According to PET-MAD-S 1.6 (machine-learned potential), GaAl3InCuO8 [No. 160] has a lowest zone-center optical phonon frequency (negative if imaginary) of 68.17 cm⁻¹.
At the SevenNet-l3i5 (machine-learned potential) level, Y2La3Mg [No. 123] shows a lowest zone-center optical phonon frequency (negative if imaginary) of 33.40 cm⁻¹.
At the LDA level, TiHf2S6 [No. 164] ((0001) biaxial strain, ε = +2%) shows a lowest zone-center optical phonon frequency (negative if imaginary) of -64.30 cm⁻¹.
At the PET-OMAD-S (machine-learned potential) level, VTaSe5 [No. 2] shows a lowest zone-center optical phonon frequency (negative if imaginary) of 61.44 cm⁻¹.
At the PBEsol level, 2H-AlAgO2 ([11-20], [0001] shear strain component = +2.25%) shows a lowest zone-center optical phonon frequency (negative if imaginary) of 50.80 cm⁻¹, an average κL at 300 K of 40.20 W/(m K), a lattice contribution to the thermal conductivity normal to the c axis at 300 K of 43.59 W/(m K), a κL,c(300 K) of 33.43 W/(m K) and a direction-averaged lattice contribution to the thermal conductivity at 300 K with every element isotopically pure of 40.72 W/(m K).
According to r²SCAN, Au5Ta [No. 12] has a lowest zone-center optical phonon frequency (negative if imaginary) of 52.78 cm⁻¹.
According to PBEsol+D3(BJ), SeO2 [No. 41] has a lowest zone-center optical phonon frequency (negative if imaginary) of -57.94 cm⁻¹.
According to r²SCAN, Ni5Mn [No. 65] ([100], [010] shear strain component = +3.38%) has a lowest zone-center optical phonon frequency (negative if imaginary) of 185.5 cm⁻¹.